Calculations on rhombohedral La2MoO6 (space group R-3) with DFT (r2SCAN) yield a G-modulus of 27 GPa and a Young's modulus E of 72 GPa.
Calculations on Sr2Sn3O8 (space group P63mc) with DFT (r2SCAN) yield a G-modulus of 29.9 GPa, a Young's modulus E of 82.0 GPa, a Poisson coefficient of 0.37, a density of 5.43 g/cm^3, a B of 105 GPa and a universal elastic anisotropy index of 1.1.
Calculations on orthorhombic Sc3PtGa2AlGe2 (space group Amm2) with DFT (r2SCAN) yield a G-modulus of 60.3 GPa, a Young's modulus E of 153 GPa, a Poisson coefficient of 0.27, a density of 6.79 g/cm^3, a B of 109 GPa and a universal elastic anisotropy index of 0.44.
Calculations on trigonal Sc4TiGe3 (space group P-31m) with DFT (r2SCAN) yield a G-modulus of 74 GPa and a Young's modulus E of 176 GPa.
With DFT (r2SCAN), we obtain for tetragonal CdBeS2 (space group I-42d) a G-modulus of 35 GPa and a Young's modulus E of 91 GPa.
Calculations on rhombohedral Rh4GaSi3 (space group R3) with DFT (r2SCAN) yield a G-modulus of 77.4 GPa, a Young's modulus E of 205 GPa, a Poisson coefficient of 0.32, a density of 8.89 g/cm^3, a B of 192 GPa and a universal elastic anisotropy index of 0.17.
With DFT (r2SCAN), we obtain for rhombohedral W2Ni15AlSb2 (space group R-3m) a G-modulus of 83 GPa and a Young's modulus E of 221 GPa.
Calculations on Ru2AuAl3 (space group P4/mmm) with DFT (r2SCAN) yield a G-modulus of 102 GPa, a Young's modulus E of 259 GPa, a Poisson coefficient of 0.27, a density of 9.47 g/cm^3, a B of 192 GPa and a universal elastic anisotropy index of 0.07.
Calculations on CoBiAs (space group P21/c) with DFT (r2SCAN) yield a G-modulus of 71.7 GPa, a Young's modulus E of 176 GPa, a Poisson coefficient of 0.23, a density of 10.1 g/cm^3, a B of 108 GPa and a universal elastic anisotropy index of 0.58.
With DFT (r2SCAN), we obtain for triclinic Sr4SnN4 (space group P-1) a G-modulus of 34 GPa and a Young's modulus E of 88 GPa.
With DFT (r2SCAN), we obtain for orthorhombic Ta9W (space group Cmmm) a G-modulus of 66 GPa and a Young's modulus E of 180 GPa.
With DFT (r2SCAN), we obtain for tetragonal TaMo2O6 (space group P42/mnm) a G-modulus of 96 GPa and a Young's modulus E of 253 GPa.
With r²SCAN+rVV10, we obtain for rhombohedral Sn2AsTe (space group R-3m) a G-modulus of 22 GPa and a Young's modulus E of 58 GPa.
With DFT (r2SCAN), we obtain for La4Y8Ni8Cu4Si20SeS3 (space group Pmm2) a G-modulus of 64 GPa and a Young's modulus E of 160 GPa.
Calculations on BaMn2(PO4)2 (space group R-3) with r²SCAN+U yield a G-modulus of 41.5 GPa, a Young's modulus E of 104 GPa, a Poisson coefficient of 0.26, a density of 4.41 g/cm^3, a B of 61.7 GPa and a universal elastic anisotropy index of 0.98.
Calculations on hexagonal LaAu2In (space group P63/mmc) with DFT (r2SCAN) yield a G-modulus of 27.7 GPa, a Young's modulus E of 75.2 GPa, a Poisson coefficient of 0.36, a density of 11.3 g/cm^3, a B of 86.6 GPa and a universal elastic anisotropy index of 0.01.
Calculations on monoclinic Lu8Cu4Mn3FeO20 (space group Pm) with r²SCAN+U yield a G-modulus of 47 GPa and a Young's modulus E of 128 GPa.
With r²SCAN+U, we obtain for rhombohedral CoPtF6 (space group R-3) a G-modulus of 26.8 GPa, a Young's modulus E of 66.4 GPa, a Poisson coefficient of 0.24, a density of 6.20 g/cm^3, a B of 39.6 GPa and a universal elastic anisotropy index of 3.1. As measured, it has a density of 6.09 g/cm³ (LiSbF6 type, powder).
With DFT (r2SCAN), we obtain for rhombohedral Y6ZrO12 (space group R-3) a G-modulus of 73.9 GPa, a Young's modulus E of 192 GPa, a Poisson coefficient of 0.30, a density of 5.17 g/cm^3, a B of 159 GPa and a universal elastic anisotropy index of 0.03.
With DFT (r2SCAN), we obtain for MgZr4S8 (space group C2/m) a G-modulus of 32.1 GPa, a Young's modulus E of 80.1 GPa, a Poisson coefficient of 0.25, a density of 3.76 g/cm^3, a B of 49.1 GPa and a universal elastic anisotropy index of 1.3.
With DFT (r2SCAN), we obtain for tetragonal RbNaO (space group P4/nmm) a G-modulus of 18 GPa and a Young's modulus E of 47 GPa.
Calculations on tetragonal MgTaRhIr (space group I-4m2) with DFT (r2SCAN) yield a G-modulus of 100 GPa, a Young's modulus E of 261 GPa, a Poisson coefficient of 0.30, a density of 13.6 g/cm^3, a B of 222 GPa and a universal elastic anisotropy index of 0.43.
Calculations on monoclinic copper diphosphide (space group P21/c) with DFT (r2SCAN) yield a G-modulus of 58.7 GPa, a Young's modulus E of 147 GPa, a Poisson coefficient of 0.25, a density of 4.35 g/cm^3, a B of 98.4 GPa and a universal elastic anisotropy index of 0.56. In the lab, it shows a density of 4.2 g/cm³ (CuP2 type, 298 K).
Calculations on Ba3Fe2RuO9 (space group P63mc) with r²SCAN+U yield a G-modulus of 59.7 GPa, a Young's modulus E of 155 GPa, a Poisson coefficient of 0.30, a density of 6.34 g/cm^3, a B of 126 GPa and a universal elastic anisotropy index of 0.38.
With DFT (r2SCAN), we obtain for tetragonal Sc6Fe16Si7 (space group I4/mmm) a G-modulus of 58 GPa and a Young's modulus E of 150 GPa.
Calculations on orthorhombic BaAgSn (space group Imm2) with DFT (r2SCAN) yield a G-modulus of 23.9 GPa, a Young's modulus E of 59.9 GPa, a Poisson coefficient of 0.25, a density of 6.68 g/cm^3, a B of 40.1 GPa and a universal elastic anisotropy index of 0.29.
With DFT (r2SCAN), we obtain for YFe2CAs (space group Cmcm) a G-modulus of 79 GPa and a Young's modulus E of 195 GPa.
With DFT (r2SCAN), we obtain for Ag5Mn4Ga5CrTe15 (space group Cm) a G-modulus of 13 GPa and a Young's modulus E of 35 GPa.
Calculations on hexagonal MnCu3 (space group P63/mmc) with DFT (r2SCAN) yield a G-modulus of 49.9 GPa, a Young's modulus E of 134 GPa, a Poisson coefficient of 0.34, a density of 8.26 g/cm^3, a B of 136 GPa and a universal elastic anisotropy index of 0.43.
With DFT (r2SCAN), we obtain for hexagonal GdCo3B2 (space group P6/mmm) a G-modulus of 134 GPa and a Young's modulus E of 330 GPa.
With r²SCAN+rVV10, we obtain for monoclinic Ag2CdP8 (space group P21/c) a G-modulus of 31 GPa and a Young's modulus E of 80 GPa.
With r²SCAN+rVV10, we obtain for hexagonal Ru2ZnSn (space group P63/mmc) a G-modulus of 58 GPa and a Young's modulus E of 156 GPa.